First-principles data

Calculations on LaTl$_{5}$Se$_{4}$ (space group C2/m, No. 12) with r2SCAN+rVV10 yield a m$_{h}$* along b of 0.22 m0, a hole effective mass at 3 degrees from the direction perpendicular to the ab plane of 0.28 m0 and a m$_{h}$* (3° from a) of 2.1 m0. Calculations on SrGa2S4 (space group Cccm) with r2SCAN yield a m$_{h}$* along b of 0.60 m0, a m$_{h}$* (∥ a) of 1.3 m0 and a c-axis hole effective mass of 1.7 m0.